At the DFT (r2SCAN) level, Zr5NbC6 (C2/m) (remark: metallic, and in good metals electrons carry most of the heat) shows an electronic thermal conductivity by Wiedemann Franz at 300 K of 36 W/(m K), a bulk over shear modulus of 1.32, a longitudinal sound speed of 8.53 km/s, a transverse sound speed of 5.24 km/s, a mean sound speed of 5.78 km/s, a Debye temperature of 737 K and a minimum lattice thermal conductivity of 1.9 W/(m K). According to DFT (r2SCAN), the (01-15) surface of Ti2CO (R3m) (ending in Ti over TiC) has a work function of 2.91 eV. According to DFT (r2SCAN), BaAgZnAs2 (I-4m2) (on the lattice of BaCuZnAs2) has a mean distance to the nearest neighbour of 2.743 Å and a mean distance from the Ag site to its 4 nearest neighbours of 2.591 Å. According to DFT (r2SCAN), Sr₂Au₃InAl₄ (P4̄m2) has a reflectance (450 nm) of 50 %, a reflectance (550 nm) of 60 %, a reflectance (633 nm) of 63 % and a reflectance (650 nm) of 63 %. At the r2SCAN+D3(BJ)-ATM level, Fr2AgBiBr6 (Fm-3m) shows a volume of 36.2 Å³ per atom. According to r2SCAN+U, Ba₂Nd₂Co₄O₁₁ (P2/m) has a field gradient Vzz (Ba) of -6.30 ×10²¹ V/m², a field gradient's asymmetry (Ba) of 0.83, a quadrupole coupling size (Ba) of 36.0 MHz and a highest NQR line (Ba) of 19.9 MHz. According to DFT (r2SCAN), YFeCoB₂ (I4̄m2) (remark: metallic, and in good metals electrons carry most of the heat) has a bulk over shear modulus of 1.46, a longitudinal sound speed of 6.75 km/s, a transverse sound speed of 4.04 km/s, a mean sound speed of 4.47 km/s, a Debye temperature of 581 K and a minimum lattice thermal conductivity of 1.6 W/(m K). At the r2SCAN+rVV10 level, Tl₄HfTe₄ (R3̄) shows a shear modulus of 11.3 GPa, a Young's modulus of 29.8 GPa, a Poisson ratio of 0.32, a density of 8.53 g/cm³, a hydrostatic bulk modulus of 27.5 GPa and a universal anisotropy index of 1.0. At the hybrid DFT (HSE06) level, YRu₂P₂ (I4/mmm) (cell parameters taken from ScRu₂P₂) shows a lowest optical phonon at the zone centre (negative if imaginary) of 121.5 cm⁻¹. According to r2SCAN+U, ZnCoO₃ (C2/c) has a gap slope with pressure of -17.0 meV/GPa, a computed gap slope with log volume of 2.94 eV, a computed least direct gap slope with log volume of 2.79 eV, a log moment slope with log volume of 1.21 and a hydrostatic bulk modulus of 173 GPa. According to r2SCAN+rVV10, La₂O₃(0001) with a Cu₃Au(111) overlayer (remark: this method failed a lab check: a work of adhesion's change between two substrates) has a work of separation of 0.89 J/m², a work of adhesion (at most twice the metal's surface energy) of 0.89 J/m² and a contact angle of 117 degrees. According to DFT (r2SCAN), HfTa₂Cr₈Al (P3m1) has a states at the Fermi level per eV per atom of its element (Hf 5d) of 0.30, a states at the Fermi level per eV per atom of its element (Ta 5d) of 0.31, a states at the Fermi level per eV per atom of its element (Cr 3d) of 0.71 and a states at the Fermi level per eV per atom of its element (Al 3p) of 0.098.